Calculated properties

Ag2W2O7 in P-1
functional: r2SCAN
hull distance: 0.0 meV/atom
atomization energy per atom: 5.52 eV/atom
mass density: 7.68 g/cc
formation energy E_f calculated with spin–orbit coupling (SOC): -1.734 eV/atom